Simulation summary

## alpha-MnTe (P63/mmc, no. 194)
r2SCAN+rVV10 shifted to the HSE06 gap results
computed onset above band gap: 0.85 eV
onset of direct absorption at 10 per μm: 2.31 eV
direct absorption at 589 nm: 0.00 per μm
efficiency of an ideal solar cell 0.5 μm thick by direct absorption: 10.2 %

## Ir3MgSc2 (Cmmm, no. 65)
r²SCAN results
interband ε2 (0.5 eV): 55
interband ε2 (0.75 eV): 17
interband ε2 (1 eV): 11
interband ε2 (1.25 eV): 23
interband ε2 (1.5 eV): 26
interband ε2 (2 eV): 14

## Sn2In3NiY3 (P-62m, no. 189)
r²SCAN results
states at the Fermi level: 0.46 per eV per atom

## Al12NbZr3 (P4mm, no. 99), Zn atom occupying an Al lattice site (site 2 of 8), 1 in 24
r²SCAN results
lattice constant a: 3.973 Å
lattice constant c: 17.05 Å
mean distance from the doped site to its 12 nearest neighbours: 2.837 Å
change in volume per atom: -0.133 %

## CuO (P42/m)
r2SCAN+U, Reuss's bound at 300 K results
Reuss bulk modulus at 300 K by r2SCAN+U: 171.9 GPa

## HfS (P63/mmc, no. 194)
r²SCAN results
resistivity times mean free path along worst axis: 23.0 ×10⁻¹⁶ Ω m²

## Zr2In2MnSe6 (C2/m, no. 12)
r2SCAN+rVV10 results
elastic constant (C46): 7.7 GPa

## VTl3Se4 (I-43m, no. 217)
r2SCAN+rVV10 results
volume: 29.0 Å³/atom

## CuRh4Mg5 (P4/mmm, no. 123)
r²SCAN results
states at the Fermi level: 0.39 per eV per atom

## EuVO4 (I41/a)
r²SCAN results
site moments (Eu): 5.98 μB
site moments (O): -0.03 μB

## Sn2RhY3 (Pnma, no. 62)
r²SCAN results
states at the Fermi level per eV per atom of its element (Y 4d): 0.46
states at the Fermi level per eV per atom of its element (Rh 4d): 0.28
states at the Fermi level per eV per atom of its element (Sn 5s): 0.010
states at the Fermi level per eV per atom of its element (Sn 5p): 0.23

## Al4Gd4O11 (P1, no. 1)
r²SCAN results
electrons per atom (filled shells, O 2p): 5.0
band centre from the valence band top (filled shells, O 2p): -5.72 eV

## Ir8LaCa3 (P3m1, no. 156)
r²SCAN results
width of hyperbolic range: 0.00 eV
mean interband ε2 from 800 to 2500 nm: 45

## CrNi6Al (P4/mmm)
r²SCAN results
field gradient Vzz (Cr): 1.18 ×10²¹ V/m²
field gradient's asymmetry (Cr): 0.00
quadrupole coupling size (Cr): 4.29 MHz
highest NQR line (Cr): 2.15 MHz
field gradient Vzz (Al): -0.05 ×10²¹ V/m²
field gradient's asymmetry (Al): 0.00

## ZnHf4C2S (P-6m2, no. 187)
r²SCAN results
electrons per atom (filled shells, S 3p): 4.6
band centre from the Fermi level (filled shells, S 3p): -5.39 eV

## BaSrCaFeO5 (Imm2), at 8 GPa
PET-OMat-S (machine-learned potential) results
volume: 13.7 Å³/atom